1. mercury cadmium sulfide (HgCdS2) (P3m1): DFT (PBEsol) conventional cell volume 100.6 Å³, number of atoms in the cell 4, volume per atom 25.14 Å³
2. CaMg5AlIn (C2/c): HSE06 hybrid DFT cell volume 762.5 Å³, number of formula units Z 4, volume per atom 23.83 Å³
3. Al5Cu5GeO12 (P2/m): r2SCAN+U+rVV10 volume of the unit cell (23 atoms) 237.8 Å³, volume per atom 10.34 Å³
4. Co4Ni5 intermetallic (I4/mmm): r2SCAN meta-GGA volume of the conventional unit cell (18 atoms) 190.4 Å³, volume per atom 10.58 Å³
5. Hf2MoAu intermetallic (Fm-3m): DFT (PBEsol) conventional cell volume 289.9 Å³, number of formula units Z 4
6. SbB3N4 (P-6m2): rev-vdW-DF2 unit cell volume (8 atoms) 90.69 Å³
7. Ag2MnF6 (C2/m): PET-OMat-S (machine-learned potential) unit cell volume (Z = 2) 259.9 Å³, volume per atom 14.44 Å³
8. TiTeSe4O12 (P-1): DFT (PBEsol) unit cell volume (18 atoms) 271.0 Å³